Calculated properties

NaAg2Cl3 (I4/mmm), (001) surface, 16.4 Å film by r²SCAN-L -> surface ionisation energy 5.70 eV
KTaO2 (P63/mmc), (0001) surface by r2SCAN -> surface ionisation energy 2.74 eV
LiCaSb (F4̄3m), (110) surface plane by r2SCAN -> surface ionisation energy 4.08 eV
C₁₂H₁₂Cl₄Cu₂N₆ (C2/c), (111̄) surface plane, terminated by H (out of 3 H), with 2 H (out of 3 H) and 2 H beneath, from the bulk band edges by r²SCAN+rVV10 -> surface ionisation energy 5.57 eV
GeSi₅ (P2₁/m), (001) surface plane, 9.5 Å film, hydrogen-capped by PBEsol -> surface ionisation energy 4.72 eV
ordered Hg₀.₅Cd₀.₅Te (R3m), (112̄0) surface plane, HgCdTe₂-terminated, with HgCdTe₂ beneath, from the bulk band edges by r²SCAN+rVV10 -> surface ionisation energy 5.21 eV
Cd₄HgS₄Se (Cm), (010) surface plane, 8.3 Å film by SOGGA -> surface ionisation energy 5.74 eV
NaGeBiTe₃ (P3m1), (112̄0) surface plane, 10.8 Å film by r²SCAN+rVV10 -> surface ionisation energy 4.86 eV
LaAuSe₂ (Pbcm), (110) surface plane, terminated by 2 Se, with LaSe beneath, from the bulk band edges by HSE06 -> surface ionisation energy 5.51 eV
GaAl₂Te₃ (C2/m), (201̄) surface plane by r²SCAN+D4 -> surface ionisation energy 5.18 eV
Ba₂NdMoO₆ (P1̄), (100) surface plane, terminated by half a plane of Nd, with O beneath, from the bulk band edges by r²SCAN+U (remark: The ionisation energy lies outside the usual range, so it may be wrong; 4f levels left out) -> surface ionisation energy 1.48 eV
B-type yttrium(III) oxide, (201̄) surface plane, O-terminated, with O and 2 Y beneath, from the bulk band edges by r2SCAN -> surface ionisation energy 6.52 eV
Ba₂Cu₂HfSe₅ (C2/m), (101̄) surface plane, Cu-terminated, with Se beneath, from the bulk band edges by r²SCAN+rVV10 -> surface ionisation energy 4.63 eV
CrSbSe3 (Pnma), (101) surface, ending in Sb over half a plane of Se and Se, from the bulk band edges by r²SCAN+rVV10 -> surface ionisation energy 4.24 eV
ordered Ga₀.₇₅Al₀.₂₅N (Pm), (001) surface plane, GaN-terminated, with GaN and AlN beneath, from the bulk band edges by r2SCAN -> surface ionisation energy 6.16 eV
imiterite (Ag2HgS2) (P21/c), (011) surface by r²SCAN+rVV10 -> surface ionisation energy 5.64 eV
K₂P₂S₆ (Immm), (110) surface plane by r²SCAN+rVV10 -> surface ionisation energy 5.46 eV
CaZnSbF (P4/nmm), (101) surface, ending in Ca over ZnF, from the bulk band edges by r2SCAN -> surface ionisation energy 3.06 eV
skutterudite Rh₂Ge₃Se₃, (112̄0) surface plane, Se-terminated, with Ge₂Se₂ beneath, from the bulk band edges by HSE06 -> surface ionisation energy 4.89 eV
pyrochlore gadolinium pyrogermanate, (211) surface plane by r2SCAN -> surface ionisation energy 5.65 eV
α-strontium germanate, (110) surface plane, terminated by half a plane of SrO₂, with O beneath, from the bulk band edges by r2SCAN -> surface ionisation energy 6.20 eV
monoclinic digallium triselenide, (010) surface plane, terminated by half a plane of Ga₂Se₂, with GaSe beneath, from the bulk band edges by r2SCAN -> surface ionisation energy 6.19 eV
AgCd₂AlS₄ (I4̄2m), (101) surface plane, terminated by half a plane of Ag, with S beneath, from the bulk band edges by HSE06 -> surface ionisation energy 6.66 eV
Ca₃Ga₂O₆ (P2₁/c), (111) surface plane by r2SCAN -> surface ionisation energy 5.43 eV
K(NH₃)₂NH₂ (C222₁), (110) surface plane, H-terminated, with H and NH₃ beneath, from the bulk band edges by HSE06 -> surface ionisation energy 4.68 eV
double perovskite Sr₂CrTaO₆, (111) surface plane, terminated by half a plane of Cr, with SrO₃ beneath, from the bulk band edges by HSE06 -> surface ionisation energy 4.74 eV
C₈H₂Mn₂O₆ (R3̄), (112̄0) surface plane, MnO-terminated, with O beneath, from the bulk band edges by HSE06 -> surface ionisation energy 5.37 eV
KAlH4P4O14 (P-1), (010) surface, ending in half a plane of KH2 over O, from the bulk band edges by HSE06 -> surface ionisation energy 7.45 eV
TiPtSe₄, two-dimensional crystal by r2SCAN -> ionisation energy 5.62 eV
InAl₂As₃ (Pmn2₁), (100) surface plane, 6.2 Å film by MS0 -> surface ionisation energy 5.49 eV
C₂₄H₃₂CuN₄O₆ (P1̄), (100) surface plane, terminated by H (out of CH₃), with H (out of CH₂), CH (out of CH₂), H, CO, CH₂ (out of CH₃) and H beneath, from the bulk band edges by r²SCAN+rVV10 -> surface ionisation energy 5.18 eV
Pb₃CdS₂Se₂ (R3̄m), (101̄0) surface plane, 6.0 Å film by LDA -> surface ionisation energy 5.02 eV